Computed values

According to PBE, Cs3K9Zn2Se8 (Cm) has a unit cell volume (44 atoms) of 1568 Å³ and a volume per atom of 35.63 Å³.

At the PET-OMAD-S (machine-learned potential) level, CsCl-type CaTl (Pm-3m) shows a conventional cell volume of 56.00 Å³ and a number of formula units Z of 1.

At the SevenNet-l3i5 (machine-learned potential) level, Au2PbPSb (Amm2) shows a volume of the unit cell (20 atoms) of 529.9 Å³.

At the r²SCAN level, Ca₂RuIrO₆ (C2/m, no. 12) shows a conventional cell volume (Z = 2) of 224.6 Å³ and a volume per atom of 11.23 Å³.

At the PBEsol level, Pt₄RhCu₅ (C2/m, no. 12) shows a conventional cell volume (Z = 2) of 263.4 Å³.

According to r²SCAN, Na₄CaU₃N₈ (R3̄m, no. 166) has a unit cell volume (hexagonal axes) of 701.8 Å³ and a number of formula units Z of 3.

At the PET-MAD-S 1.6 (machine-learned potential) level, cubic PbTiO₃ (Pm3̄m, no. 221) shows a unit-cell volume of 60.89 Å³, a number of formula units Z of 1 and a volume per atom of 12.18 Å³.

According to r²SCAN, FeCo2Ni (I4/mmm) has a unit-cell volume (8 atoms) of 87.60 Å³.

According to PBEsol, MgCd₅S₄TeSe (Cm, no. 8) has a unit cell volume (24 atoms) of 632.8 Å³ and a volume per atom of 26.37 Å³.

At the r2SCAN0 level, ScAu₂ (I4/mmm, no. 139) shows a unit cell volume (6 atoms) of 108.7 Å³ and a volume per atom of 18.12 Å³.

At the r²SCAN level, Be₂CuInTe₄ (I4̄2m, no. 121) shows a cell volume of 422.4 Å³ and a number of atoms in the cell of 16.

At the HSE06 level, CoAu₃ (Pm3̄m, no. 221) (remark: not the ground state) shows a volume of the conventional unit cell (Z = 1) of 66.08 Å³ and a volume per atom of 16.52 Å³.